Computed values

Formula	Functional	Work per unit area to separate the interface into two free surfaces [J/m2]	Shortest interatomic distance across the interface [Å]	Contact potential difference V_CPD [eV]
Ni₃Sn₄(001)/TbTe(100)	r2SCAN+rVV10	1.42	2.62	1.08